Calculated properties

compound & space group & theory & net magnetic moment μ [μ_B/atom] \\
\hline
PuCsHCl₆ & P1 & r2SCAN+rVV10 & 0.44 \\
FeSn3 & Cmce & r2SCAN & 0.56 \\
Th₂O₂S & I4/mmm & r2SCAN & 0.15 \\
MnK₂I₅Br & I4mm & PBEsol & 0.34 \\